First-principles data

Formula; Space group; Case; Functional; Result
Y3AuS6; P-1, no. 2; evaluated at temperature T = 300 K; DFT (r2SCAN); "lattice thermal conductivity along the a axis 3.6 W/m-K; κ_lat (b axis) 4.6 W/m-K; c-axis lattice thermal conductivity 3.1 W/m-K"
BaCu4O4; P4/nbm, no. 125; -; r2SCAN+U; "d_NN(Cu–O) 1.80 Å; d_NN(Ba–O) 2.76 Å"